Computed values

With r²SCAN, we obtain for CaLa5Sn3 (space group P63/mcm) a μ_Sn of -0.05 μB.
Calculations on CsFeTiSe3 (space group P21/m) with r2SCAN+rVV10 yield a μ_Fe of 3.19 μB and a μ_Ti of -0.55 μB.
Calculations on EuRu2As2 (space group I4/mmm) with r²SCAN yield a μ_Eu of 6.82 μB and a μ_Ru of -0.03 μB.
Calculations on Cs3Li2CeBr8 (space group P-3m1) with r2SCAN+U yield a μ_Ce of 1.00 μB.
Calculations on vanadium digermanide (VGe2) (space group P6222) with r²SCAN yield a μ_V of 0.43 μB.
Calculations on TaNi3Se4 (space group P-43m) with r²SCAN yield a μ_Ni of 0.80 μB and a μ_Se of 0.10 μB.
Calculations on strontium gadolinium tantalate (Sr2GdTaO6) (space group C2/m) with r²SCAN yield a μ_Gd of 6.84 μB.
With r2SCAN+rVV10, we obtain for K2LaNpTe4 (space group P2/m) a μ_Np of 3.85 μB.